{"formula": "tetragonal VLiO₂", "sg": "No. 141", "xc": "r2SCAN+U", "shear modulus G [GPa]": 115, "elastic modulus [GPa]": 277}